Compound & Space group & Theory & G [GPa] & Young's modulus (Y) [GPa] & Poisson ratio & Crystallographic density D$_{x}$ [g/cm³] & Bulk modulus [GPa] & A^U \\
\hline
Mg3Zr2 & R-3m & r2SCAN meta-GGA & 28.8 & 74.1 & 0.29 & 3.78 & 58.4 & 3.7 \\